Simulation summary

VCrPt$_3$ (C2/c) / r2SCAN meta-GGA / mean Bader effective charge Q$_B$ of V: 1.26 e / mean Bader effective charge Q$_B$ of Cr: 0.99 e / mean Bader effective charge Q$_B$ of Pt: -0.75 e
C$_{15}$H$_{19}$NO$_2$S (P$\bar{1}$) / r2SCAN+rVV10 / m$_h$* (3° from a): 7.7 m₀ / hole effective mass m$_h$* at 12° from the b* axis: 33 m₀
Ca2AlVO5 (Cm) / r2SCAN+U / mean Bader effective charge Q$_B$ of Ca: 1.59 e / mean Bader effective charge Q$_B$ of Al: 2.55 e / mean Bader effective charge Q$_B$ of V: 1.92 e / mean Bader effective charge Q$_B$ of O: -1.53 e
K$_5$LiSb$_2$ (R$\bar{3}$m), Cd$_{\mathrm{Li}}$ defect, 1 in 4 / HSE06 hybrid DFT / calculated widest band gap in the vicinity of the Fermi level: 0.797 eV / largest atomic spin magnetic moment: 0.029 μ_B
La$_2$Mn$_3$Cu$_9$As$_7$ (P$\bar{6}$) / r2SCAN meta-GGA / modulus of rigidity: 46.3 GPa / Young's modulus: 120 GPa / Poisson's coefficient ν: 0.30 / crystal density: 7.47 g/cm^3 / bulk modulus of elasticity: 101 GPa / A^U: 0.08
C$_2$H$_{14}$CuF$_8$N$_2$O$_4$V$_2$ (P$\bar{1}$) / r2SCAN+U+rVV10 / B$_0$: 40 GPa
AgInS$_2$ (Ama2) / r2SCAN meta-GGA / energy relative to the Pmn21 ordering: -28.36 meV atom⁻¹
GeO (Pca2$_1$), Li$_{\mathrm{i}}$ defect / r2SCAN+rVV10 with HSE06 band edges (remark: further charges may be stable) / number of unpaired electrons in the +1 charge state: 0.00 / number of unpaired electrons in the 0 charge state: 1
Zr3TiGa2 (Cmmm) / r2SCAN meta-GGA / EFG tensor eigenvalue V$_{zz}$ for Ti: -1.00 ×10²¹ V/m² / η$_Q$(Ti): 0.08 / Ti quadrupolar coupling constant C$_Q$ (absolute value): 5.99 MHz / frequency of the uppermost Ti NQR line: 1.28 MHz / EFG tensor eigenvalue V$_{zz}$ for Ga: 2.22 ×10²¹ V/m² / η$_Q$(Ga): 0.26
TiZr3S6Se2 (R-3m) / HSE06 hybrid DFT / E$_{form}$: -1.6 eV atom⁻¹
Ag$_2$AlBSe$_4$ (I$\bar{4}$), Be$_{\mathrm{B}}$ defect / r2SCAN with HSE06 band edges / (0/−1) level relative to the valence band maximum: 0.12 eV / (0/−1) level's depth below the conduction band minimum: 2.24 eV
α-BiB$_3$O$_6$ (C2) / r2SCAN's bands fitted to HSE06's (with spin-orbit coupling) / E$_g$ used (HSE06+SOC): 4.85 eV
C14H18F2N6O6 (P-1) / r2SCAN+rVV10 / K/μ: 2.35 / longitudinal elastic wave velocity (v$_l$): 4.18 km s⁻¹ / shear wave velocity: 2.18 km s⁻¹ / average speed of sound: 2.43 km s⁻¹ / Debye temperature: 352 K / minimum lattice thermal conductivity: 1.1 W m⁻¹ K⁻¹
CuSiP$_2$ (I$\bar{4}$2d), -1.2% uniaxial strain along [100] / r2SCAN meta-GGA / N(E) within ~0.2 eV of E$_F$: 0.535 states/eV per atom / strain energy: -0.054 meV atom⁻¹ / σ (uniaxial, tension positive): 0.019 GPa
LaMgTl (P$\bar{6}$2m) / r2SCAN meta-GGA / reflectivity for light of wavelength 450 nm: 58 % / reflectivity for light of wavelength 550 nm: 63 % / reflectivity for light of wavelength 633 nm: 63 % / reflectivity for light of wavelength 650 nm: 63 %
Pd$_6$AuIn (C2/m) / r2SCAN meta-GGA / minimum palladium–gold bond distance d$_{min}$: 2.80 Å / nearest-neighbour spacing d(Pd–Pd): 2.80 Å / minimum palladium–indium bond distance d$_{min}$: 2.81 Å
Ga(SO4)F(10-1) (C2/c), O termination above GaSO2F, from the bulk band edges / HSE06 hybrid DFT / surface electron affinity: 3.7 eV
C$_{13}$H$_{10}$N$_2$O$_4$ (P2$_1$) / r2SCAN+rVV10 / energy above hull (E$_{hull}$): 331 meV atom⁻¹ / E$_{coh}$: 5.16 eV atom⁻¹ / crystal density: 1.56 g/cm^3
Ba2PdPoO6 (Fm-3m) / r2SCAN shifted to the HSE06 gap / static index of refraction (electronic only): 4.10 / high-frequency relative permittivity: 16.8 / index of refraction at 589 nm: 3.00 / threshold energy for direct absorption of 1 per micrometer: 0.77 eV / calculated E$_{onset}$ − E$_g$: 0.04 eV / threshold energy for direct absorption of 10 per micrometer: 0.93 eV
PrPt$_3$B (P4mm), n-type carriers / r2SCAN with spin–orbit coupling (remark: The undoped crystal's own electrons and holes change the coefficient by 10 μV/K or more up to 10²⁰ per cm³ at 300 K, up to 10²¹ at 600 K and up to 10²¹ at 900 K, and the second set's often at heavier doping and lower temperature too. Those values hang on the overlap, and on giving electrons and holes the same relaxation time. r2SCAN can close a real gap. In the DFT code and without spin-orbit coupling, HSE06 gives these bands no gap) / 600 K Seebeck coefficient when doped to 1e+18 carriers per cubic centimeter: -4 μV K⁻¹ / 600 K Seebeck coefficient when doped to 1e+19 carriers per cubic centimeter: -4 μV K⁻¹ / 600 K Seebeck coefficient when doped to 1e+20 carriers per cubic centimeter: -4 μV K⁻¹ / 600 K Seebeck coefficient when doped to 1e+21 carriers per cubic centimeter: -6 μV K⁻¹
Pm$_3$AuO$_6$ (P$\bar{1}$) / r2SCAN shifted to the HSE06 gap / static index of refraction (electronic only): 2.12 / high-frequency relative permittivity: 4.49 / index of refraction at 589 nm: 2.18 / birefringence Δn at long wavelengths: 0.253 / birefringence at 589 nm: 0.298 / Abbe number: 25
RbYO2 (R-3m), Cr on Y's site, in the growth that favours it most / r2SCAN with HSE06 band edges / E$_{form}$ (E$_F$ at midgap): 1.16 eV
Ti$_3$Ta$_2$C$_4$ (C2/m) / r2SCAN meta-GGA / square root of the a-axis mean-square displacement of C at 298 K: 0.059 Å / √⟨u_b²⟩ of C at 298 K: 0.057 Å / rms displacement of C along c at 298 K: 0.059 Å
Mg$_2$AuAlSe$_4$ (I$\bar{4}$2m) / r2SCAN+rVV10 shifted to the HSE06 gap / calculated E$_{onset}$ − E$_g$: 0.19 eV / threshold energy for direct absorption of 10 per micrometer: 3.41 eV / direct optical absorption coefficient α at λ = 589 nm: 0.00 per μm / limiting efficiency of a 0.5-micrometre-thick solar cell based on the direct absorption spectrum: 13.4 %